First-principles data

Formula	Symmetry	System	Theory	Remark	Result	experiment
YAlAs2	P3m1, #156	-	MACE-MPA-0 (machine-learned potential)	doubtful: the cell is unstable against strain in DFT	VRH shear modulus G 10.70 GPa; E_VRH 30.09 GPa; C11 71.64 GPa; C12 31.90 GPa; C13 45.12 GPa; C33 108.8 GPa	-
Ba3Ti2Se6	I4/mmm	-	MACE-MPA-0 (machine-learned potential)	-	wavenumber of the lowest-lying optical phonon at the Brillouin zone centre (negative if imaginary) 34.12 1/cm	-
Sr2PdGe2	C2/m	-	r2SCAN	-	elastic tensor component C46 -2.8 GPa	-
Fe5Co2	C2/m, #12	-	r2SCAN with spin–orbit coupling	-	orbital magnetic moment of cobalt with spins along the b axis 0.066 μB	-
MnAl2O4	Imma	at 300 K	r2SCAN+U	-	frequency below which phonons contribute 50% of κ_L 94 1/cm; frequency below which phonons contribute 90% of κ_L 284 1/cm	-
SrInSe2	P1	-	r2SCAN+rVV10	-	energy above the hull (EAH) 113 meV/atom; E_coh 3.91 eV/atom; crystal density 4.76 g/cc	-
CsRbTeF6	P3, #143	-1% biaxial strain in the (0001) plane	r2SCAN	-	static dielectric constant ε_0 7.8	-
Ti3Mo2Si3	Amm2, #38	no spin	r2SCAN	-	formation energy -0.62 eV/atom	-
cubic BaSnO3 (100)/tetragonal ThOTe (001) interface	-	-	r2SCAN+rVV10	-	ideal work of separation (W_sep) 0.503 J/m2; shortest film–substrate distance 3.13 Å; interface dipole 1.03 eV	-
Rh2Al2Si	P-3m1, #164	-	MACE-MPA-0 (machine-learned potential)	-	VRH shear modulus G 73.32 GPa; E_VRH 193.2 GPa; C11 262.7 GPa; C12 149.2 GPa; C13 121.3 GPa; C33 279.6 GPa	-
Cu2CdGeTe2Se2	I-42m, #121	random-alloy phase	r2SCAN+rVV10	-	V/N 25.4 Å^3/atom	-
CaPt4P6	C2/c, #15	-	r2SCAN	-	cohesive energy including spin-orbit coupling 4.83 eV/atom	-
delafossite silver aluminium oxide	R-3m, #166	-	r2SCAN	-	average Bader volume per Ag atom 16.6 Å^3; average Bader volume per Al atom 3.2 Å^3; average Bader volume per O atom 12.1 Å^3	-
KCNTe	Pbcm	-	SevenNet-0 (machine-learned potential)	-	V/N 25.8 Å^3/atom	-
Ba3TaAs3O	Pnma, #62	-	r2SCAN+rVV10 and r2SCAN	-	wavenumber of the most intense infrared band 677 1/cm; intensity of the strongest IR band 717 km/mol; total infrared intensity 2535 km/mol; highest longitudinal-optic (LO) polar mode frequency 696 1/cm	-
B8 aluminium arsenide	-	-2.4% biaxial strain in the (0001) plane	GFN1-xTB (tight binding)	doubtful: it relaxed to a cell whose proportions differ from the given one's by over 8%	wavenumber of the lowest-lying optical phonon at the Brillouin zone centre (negative if imaginary) 110.8 1/cm	-
YScMg2Au4	R-3m	-	r2SCAN	-	electric field gradient (EFG) V_zz at magnesium nuclei 0.45 ×10²¹ V/m²; magnesium electric field gradient (EFG) asymmetry parameter 0.00; unsigned quadrupole coupling constant (QCC) of Mg 2.15 MHz; highest nuclear quadrupole resonance frequency of magnesium 0.646 MHz	-
Ca2MgP2	Cmc21, #36	at 600 K	r2SCAN	-	heat-carrier mean free path (median) 14 nm; κ-weighted median phonon speed 3.4 km/s; median heat-carrier lifetime 3.5 ps	-
Zn2AlO2N	Cmc21	-	HSE06	-	a-axis lattice thermal conductivity at 300 K (BTE, HSE06) 24.05 W/m-K; HSE06-BTE κ_l ∥ b at 300 K 26.83 W/m-K; component of the lattice thermal conductivity tensor along c at 300 K (DFT-HSE06, BTE) 26.64 W/m-K; HSE06 BTE mean free path Λ_50 at 50% thermal conductivity accumulation at 300 K 236.8 nm; Tr(κ_L)/3 of the isotope-pure crystal at 300 K from the phonon Boltzmann equation with HSE06 27.12 W/m-K; fractional four-phonon scattering rate Γ_4/Γ_tot of heat-carrying phonons at 300 K from the HSE06 Boltzmann transport equation (BTE) 5.9 %	-
Cu2InGaSe4	I-42m	holes	r2SCAN with spin–orbit coupling	The undoped crystal's own electrons and holes change the coefficient by 10 μV/K or more up to 10¹⁹ per cm³ at 300 K, up to 10¹⁹ at 600 K and up to 10²⁰ at 900 K, and the second set's often at heavier doping and lower temperature too. Those values, of which some even have their sign reversed, hang on the gap, and on giving electrons and holes the same relaxation time. r2SCAN usually makes a gap too narrow. HSE06 gives these bands a gap of 0.78 eV	(PF/τ)_max (300 K) 13 ×10¹⁰ W/(m K² s); (PF/τ)_max (600 K) 42 ×10¹⁰ W/(m K² s); (PF/τ)_max (900 K) 70 ×10¹⁰ W/(m K² s)	-
Pr5Si3	I4/mcm, #140	-	r2SCAN	-	Pr 5d PDOS per atom integrated over occupied states 2.2; DOS-weighted average of E − E_F over occupied Pr 5d states -1.57 eV; Si 3p PDOS per atom integrated over occupied states 3.0; DOS-weighted average of E − E_F over occupied Si 3p states -2.09 eV	-
BaLaZnRuO6	P1, #1	-	r2SCAN	-	net magnetization 0.00 μB per atom	-
Sr2ZnO3	C2/c	-	r2SCAN	-	mean atoms-in-molecules (AIM) charge on Sr 1.56 e; mean atoms-in-molecules (AIM) charge on Zn 1.16 e; mean atoms-in-molecules (AIM) charge on O -1.43 e	-
Sr2HfSe4	Pbam, #55	-	r2SCAN+rVV10	-	elastic tensor component C44 31.0 GPa; elastic tensor component C55 33.8 GPa; elastic tensor component C66 29.9 GPa	-
La5Ni2Ag	I4/mcm, #140	-	r2SCAN	-	La 5d partial density of states at the Fermi level per eV per La atom 1.04; La 4f partial density of states at the Fermi level per eV per La atom 0.11; Ni 3d partial density of states at the Fermi level per eV per Ni atom 0.31; Ag 4d partial density of states at the Fermi level per eV per Ag atom 0.056	-
BaTiO3	Amm2	-	r2SCAN	-	DOS effective mass m_d* of the conduction band 1.0 mₑ; electron effective density of states (Nc) at 300 K 2.6e+19 cm^-3; energy difference between the first and second conduction bands 0.12 eV; hole effective mass 1.8 mₑ; valence band DOS mass 4.3 mₑ; effective density of states in the valence band at 300 K 2.2e+20 cm^-3	-
Ir8Te5S7	P1, #1	-	LAK	-	strong-absorption onset (α = 10 μm⁻¹) 1.229 eV; reflectance R at λ = 589 nm 49.03 %; index of refraction n for 589 nm light 4.457; k at 589 nm 2.280; index of refraction n for 193 nm light 1.802; k at 193 nm 2.083	-
Co2IrSb6	P-31m, #162	-	r2SCAN	-	electric field gradient (EFG) V_zz at cobalt nuclei 2.12 ×10²¹ V/m²; cobalt electric field gradient (EFG) asymmetry parameter 0.00; unsigned quadrupole coupling constant (QCC) of Co 21.5 MHz; highest nuclear quadrupole resonance frequency of cobalt 4.61 MHz; electric field gradient (EFG) V_zz at antimony nuclei 28.4 ×10²¹ V/m²; antimony electric field gradient (EFG) asymmetry parameter 0.26	-
C7H8O	P21, #4	-	DD-PBE0	-	theoretical minimum direct band gap 6.949 eV	-
3C-SiC (001) covered by W	-	-	r2SCAN with HSE06 band edges	this method failed its lab check	barrier height Φ_Bn 0.87 eV; barrier height Φ_Bp 1.35 eV	W on SiC: Schottky barrier for electrons = 0.79 eV (n-type, CVD W), Schottky barrier for holes = 1.89 eV (p-type, CVD W)
Ga4Al2As3Sb3	P3m1	-	PET-OMAD-S (machine-learned potential)	-	formation energy -0.20 eV/atom	-
Fr2BaZn3F12	R-3m, #166	-	HSE06	-	maximum absolute local magnetic moment on Zn (atomic-sphere integration) 0.21 μB; maximum absolute local magnetic moment on F (atomic-sphere integration) 0.15 μB	-